First-principles data

Calculations on electrons in cubic LaY3O6 (Ia-3) with HSE06+SOC yield a peak τ-scaled power factor σS²/τ at 300 K of 3.2 ×10¹⁰ W/(m K² s), a peak τ-scaled power factor σS²/τ at 600 K of 9.1 ×10¹⁰ W/(m K² s) and a peak τ-scaled power factor σS²/τ at 900 K of 15 ×10¹⁰ W/(m K² s).